DFT results

With Boltzmann equation in PET-MAD, on a structure that the potential relaxed and DFT didn't, with Au's mass set to 23, we obtain for hexagonal gold aluminum oxide (AuAlO2) (P6_3/mmc) (temperature: 300, mass of: Au, mass: 23.0) an orientationally averaged κ_ph at T = 300 K from the BTE with a machine-learned force field and an artificial mass for one element of 47.40 W/(m·K), a largest eigenvalue of the κ_l tensor at 300 K (Peierls–Boltzmann equation, machine-learned force field, mass of one species rescaled) of 51.45 W/(m·K), a lowest directional κ_L at 300 K from the phonon Boltzmann transport equation using a machine-learning interatomic potential, with one element's mass modified of 39.30 W/(m·K), a lattice thermal conductivity anisotropy ratio κ_max/κ_min at 300 K (BTE, machine-learned potential, one element's mass changed) of 1.31, an average κ_L at 300 K without isotope scattering (MLIP, BTE, one element's mass altered) of 47.45 W/(m·K) and a mean frequency-normalised phonon broadening at 300 K from Boltzmann transport using an ML force field with one element's atomic mass artificially changed of 0.71 %.